DFT results

Formula & Space group & Method & Remark & Result & experiment \\
\hline
Ca2InCuP2 & P-6m2 & r2SCAN & - & theoretical density 4.106 g/cm³; mean NN distance 2.658 Å; a 4.227 Å; c-axis length 8.375 Å; mean In-site bond distance (CN = 3) 2.441 Å & - \\
hexagonal ScAl3B8 & No. 191 & r2SCAN & - & theoretical density 3.349 g/cm³; mean NN distance 1.949 Å; a 6.052 Å; c-axis length 3.320 Å; mean Sc–neighbor distance (12 nearest neighbors) 2.430 Å; mean Al–neighbor distance (12 nearest neighbors) 2.404 Å & - \\
trigonal MgHfCl6 & No. 163 & r2SCAN+U+rVV10 & - & theoretical density 3.43 g/cm³; formation energy ΔE_cp relative to the most competing phases -17 meV/atom & - \\
monoclinic Nd2C2S & No. 15 & HSE06 & - & theoretical density 5.94 g/cm³; formation energy ΔE_cp relative to the most competing phases 10 meV/atom & - \\
Ti4C & Cmmm & r2SCAN & - & theoretical density 4.47 g/cm³; cohesive energy of the solid 5.63 eV atom⁻¹; Fermi-level density of states 0.919 per eV per atom & - \\
monoclinic Fe3CuSb8 & No. 10 & r2SCAN & - & theoretical density 7.80 g/cm³ & - \\
orthorhombic PdIn3 & No. 62 & r2SCAN & - & theoretical density 8.67 g/cm³; cohesive energy of the solid 3.16 eV atom⁻¹; Fermi-level density of states 0.30 per eV per atom & - \\
monoclinic Mg2Ni3O8 & No. 12 & r2SCAN+U & - & theoretical density 4.68 g/cm³; formation energy ΔE_cp relative to the most competing phases 74 meV/atom & - \\
monoclinic MnRuCu3As & No. 11 & r2SCAN & - & theoretical density 8.81 g/cm³; formation energy ΔE_cp relative to the most competing phases 74 meV/atom; cohesive energy of the solid 4.13 eV atom⁻¹; Fermi-level density of states 0.29 per eV per atom & - \\
kesterite Ag2CdSnSe4 & - & r2SCAN+rVV10 & - & theoretical density 5.74 g/cm³; formation energy ΔE_cp relative to the most competing phases 7 meV/atom; cohesive energy of the solid 3.13 eV atom⁻¹ & Ag2CdSnSe4 (orthorhombic, Cmc21): density 5.821 g/cm³ (calculated from X-ray lattice parameters) \\
kagome-staircase Mn3V2O8 & - & r2SCAN+U+rVV10 & - & theoretical density 4.29 g/cm³; formation energy ΔE_cp relative to the most competing phases -19 meV/atom & - \\
CaNiAs2 & P21/m & r2SCAN & - & theoretical density 5.33 g/cm³; formation energy ΔE_cp relative to the most competing phases 28 meV/atom; Fermi-level density of states 0.52 per eV per atom & - \\
Mg4FeRh5 & P4/mmm & r2SCAN & - & theoretical density 7.67 g/cm³; formation energy ΔE_cp relative to the most competing phases 3 meV/atom; cohesive energy of the solid 4.31 eV atom⁻¹; Fermi-level density of states 0.36 per eV per atom & - \\
a-La15.9Nb13.8Al4.8O65.5 & - & r2SCAN+rVV10 & a learned potential made the glass & density (d) 5.328 g/cm³; E-modulus 87.235 GPa; average cation coordination number 6.289; average bond length 2.243 Å; energy of formation from the elements -3.353 eV atom⁻¹ & - \\
cubic Sc12Co6Te & No. 204 & r2SCAN & - & theoretical density 4.65 g/cm³; formation energy ΔE_cp relative to the most competing phases 53 meV/atom; cohesive energy of the solid 4.44 eV atom⁻¹; Fermi-level density of states 0.58 per eV per atom & - \\
manganotapiolite (MnTa2O6) & - & r2SCAN+U+rVV10 & - & theoretical density 8.06 g/cm³; formation energy ΔE_cp relative to the most competing phases 10 meV/atom & MnTa2O6 (tantalite, Pbcn): density 8.1 g/cm³ \\